SnNb12Sb3 in Pmmm, #47 by r2SCAN => 450 nm reflectance 55 %, 550 nm reflectance 56 %, 633 nm reflectance 56 %, 650 nm reflectance 57 %
MnHgSe2 in R-3m, #166 by r²SCAN+rVV10 => ρλ product along the least favorable axis 95.9 ×10⁻¹⁶ Ω m², transport spin polarisation 100 %
In6N5As in P31m, #157, -0.8% uniaxial strain along [11-20] by PBEsol => atomic volume 17.1 Å^3/atom
RuCoLaGe2 in I-4m2, #119 by r2SCAN => atomic volume 18.0 Å^3/atom
tetragonal MgF2(110) grown on tetragonal ZnF2(100), fit 4 by r²SCAN+rVV10 => work of separation (WoS) 0.557 J/m2, closest atomic contact across the interface 1.98 Å, interfacial dipole -0.129 eV
AlTi3C2 MAX phase, Sb substitutional on Al, 1 in 8 by r2SCAN => density of states within about 0.4 eV of the Fermi energy 0.292 states/eV per atom
ZnInAlTe4 in I-4, at 600 K by r²SCAN+rVV10 => frequency at which the normalised accumulated lattice thermal conductivity reaches 50% 30 cm-1, frequency at which the normalised accumulated lattice thermal conductivity reaches 90% 58 cm-1
TiBa2SiP4 in P-4m2, #115 by r2SCAN => magnetization M 0.00 Bohr magnetons per atom
AlCuTe2 in Pm, #6, valence-band holes by HSE06 + SOC => maximum PF/τ at 300 K 6.8 ×10¹⁰ W/(m K² s), maximum PF/τ at 600 K 25 ×10¹⁰ W/(m K² s), maximum PF/τ at 900 K 50 ×10¹⁰ W/(m K² s)
MgHgSe2 in I-42d by r²SCAN+rVV10 => bulk elastic modulus 52 GPa
PdS2 in C2/m, #12 by r²SCAN+rVV10 => E_exf 28.1 meV/Å², energy of exfoliation 142 meV atom⁻¹, ionisation energy I of the free-standing layer 5.72 eV, depth of the monolayer conduction band minimum below the vacuum level 4.50 eV
C7H14O6 in C2, #5 by r²SCAN+rVV10 => energy above the convex hull 217 meV atom⁻¹, cohesive energy of the solid 4.36 eV/atom, calculated density 1.58 g/cc